- CaPbBi2O8 [P2]: AFQMC on the volume (with the RPA's size correction) AFQMC equilibrium volume 13.36 A^3/atom, AFQMC volume correction -2.9 %, auxiliary-field QMC bulk modulus B 104 GPa
- Zn2GeSiAs4 [I-4]: AFQMC on the volume (with the RPA's size correction) AFQMC equilibrium volume 22.00 A^3/atom, AFQMC volume correction 0.0 %, auxiliary-field QMC bulk modulus B 74 GPa